Calculated properties

Compound  Symmetry  Theory  Remark  Result
CdHf2Mo  P4/mmm, no. 123  vdW-DF-C09  -  volume of the unit cell (Z = 1) 77.05 Å³
Ti2Ir  I4/mmm  GGA-PBEsol  -  cell volume (Z = 2) 89.42 Å³; volume per atom 14.90 Å³
Li3Al2  R-3m  r²SCAN  -  unit-cell volume (hexagonal axes) 242.7 Å³; number of atoms in the cell 15; volume per atom 16.18 Å³
CsCuRhF6  Imma  r2SCAN+U  -  volume of the unit cell 565.9 Å³; number of formula units Z 4
SrNi2Sn2  P4/nmm, no. 129  r2SCAN+rVV10  -  volume of the conventional unit cell (Z = 2) 204.4 Å³
LaYFe2O6  P-3m1, no. 164  SevenNet-l3i5 (machine-learned potential)  not the ground state  unit-cell volume 137.8 Å³; number of formula units Z 1
α-Na3PS4  -  r2SCAN-L  -  conventional cell volume 336.2 Å³; number of formula units Z 2; volume per atom 21.01 Å³
ScAuGe  P63mc, no. 186  r²SCAN  -  conventional cell volume (6 atoms) 112.0 Å³
GaAlAs2  Pca21, no. 29  r2SCAN+rVV10  -  unit cell volume 723.8 Å³; number of formula units Z 8
AgCrZrTe4  P2/m, no. 10  GGA-PBE  -  cell volume 198.6 Å³; number of formula units Z 1
HfAu5Zn4  P4/mmm, no. 123  r²SCAN  -  volume of the conventional unit cell 163.2 Å³; number of formula units Z 1
HfIrRhSn  I-4m2  GGA-PBEsol  -  cell volume V (Z = 2) 132.3 Å³
Al2H  R-3m  PET-OMAD-S (machine-learned potential)  -  cell volume (hexagonal axes) 104.4 Å³; number of atoms in the cell 9; volume per atom 11.60 Å³
Ga2AlAs3  P3m1, no. 156  PET-OMAD-S+D3(BJ) (machine-learned potential)  -  cell volume V 132.6 Å³; number of atoms in the cell 6
MgTe  P42/mnm  r2SCAN+rVV10  -  unit-cell volume (Z = 4) 278.1 Å³
Li2YScSe4  P2/m, no. 10  r²SCAN  -  unit cell volume (Z = 1) 175.4 Å³; volume per atom 21.93 Å³
YBeB  P-6m2  r²SCAN  -  volume of the conventional unit cell 42.66 Å³; number of atoms in the cell 3
MgCoO2  P3m1  r²SCAN  -  unit cell volume 44.20 Å³; number of atoms in the cell 4
K2PtTe2  Immm, no. 71  GGA-PBE  -  unit-cell volume (10 atoms) 336.6 Å³
MgCd2Pd3Zn2  Immm, no. 71  PET-MAD-S 1.6 (machine-learned potential)  -  unit-cell volume 257.1 Å³; number of formula units Z 2
La3As2Sb  P-3m1  SCAN  -  unit cell volume (6 atoms) 187.7 Å³; volume per atom 31.28 Å³
Ta6Cr5Fe  Immm  r²SCAN  -  unit-cell volume (Z = 2) 351.8 Å³
ZrRuCoAl  F-43m, no. 216  DFT-LDA  -  unit-cell volume 222.9 Å³; number of atoms in the cell 16; volume per atom 13.93 Å³
SnPtO4  Fdd2  PET-OMAD-S (machine-learned potential)  -  unit cell volume 548.2 Å³; number of formula units Z 8